According to HSE, Ga2CuZr (P4/nmm) has a volume of the conventional unit cell (Z = 2) of 133.3 Å³. At the HSE level, tetragonal beta-Bi2O3 shows a volume of the conventional unit cell (Z = 4) of 354.4 Å³ and a volume per atom of 17.72 Å³. According to mBEEF, Pb3CdTe4 (P4/mmm) has a volume of the conventional unit cell (8 atoms) of 263.2 Å³ and a volume per atom of 32.91 Å³. At the r²SCAN level, ZnPdLa (Pnma) shows a volume of the conventional unit cell (12 atoms) of 258.2 Å³. According to EAM (force field), Ag5Pt3 (Cmmm) has a volume of the conventional unit cell of 250.2 Å³, a number of formula units Z of 2 and a volume per atom of 15.64 Å³. At the rev-vdW-DF2 level, W2Mo2Se3Te5 (Cm) shows a volume of the conventional unit cell of 565.2 Å³ and a number of formula units Z of 2. According to r²SCAN, K2PdP2 (Cmcm) has a volume of the conventional unit cell of 550.4 Å³ and a number of atoms in the cell of 20. According to AM05, Bi2O2Se (I4/mmm) has a volume of the conventional unit cell of 188.7 Å³, a number of formula units Z of 2 and a volume per atom of 18.87 Å³. At the r²SCAN level, kravtsovite (Ag2PdS) shows a volume of the conventional unit cell of 277.9 Å³ and a number of formula units Z of 4. According to r²SCAN, InLuB2O6 (R-3) has a volume of the conventional unit cell (hexagonal axes, Z = 3) of 328.2 Å³. According to PET-MAD-S 1.6+D3(BJ) (machine-learned potential), Cs2SiF6 (Fm-3m) has a volume of the conventional unit cell of 686.5 Å³, a number of atoms in the cell of 36 and a volume per atom of 19.07 Å³. At the AM05 level, PbSi3Ge4 (P-43m) shows a volume of the conventional unit cell (8 atoms) of 190.8 Å³. At the r2SCAN+D3(BJ) level, Th2SeS5 (Pm) shows a volume of the conventional unit cell (8 atoms) of 210.8 Å³. At the GGA-PBE level, hcp Y (P6_3/mmc) shows a volume of the conventional unit cell of 65.68 Å³ and a number of atoms in the cell of 2. According to r²SCAN, Heusler InTiPd2 has a volume of the conventional unit cell (16 atoms) of 262.2 Å³. At the rVV10 level, C6H2Cl4 (P21/c) shows a volume of the conventional unit cell (Z = 2) of 372.2 Å³ and a volume per atom of 15.51 Å³.